At the LDA level, BaBeSiO₄ (Cm, monoclinic) shows a cell volume V of 184.0 Å³, a number of formula units Z of 2 and a volume per atom of 13.14 Å³. According to r2SCAN+D3(BJ), C₃₆H₂₂Br₃N₁₀ (P-1, triclinic) has a volume of the unit cell (71 atoms) of 841.2 Å³.